DFT-r2SCAN gives C2WY2 in P42/mnm an interband ε2 (3 eV) of 11 and an interband ε2 (5 eV) of 8.1.

DFT-r2SCAN gives CuP2Zr2 in P63/mmc a density of states within about 0.4 eV of the Fermi level of 0.437 states/eV per atom.

DFT (LDA) predicts that NaCl-type cesium hydride has an elastic constant C33 of 33.7 GPa, an elastic constant C44 of 4.7 GPa and an elastic constant C66 of 4.7 GPa.

DFT-r2SCAN gives Al2CoIr in P4/mmm a nearest neighbours (Co–Al) of 2.54 Å and a nearest neighbours (Ir–Al) of 2.54 Å.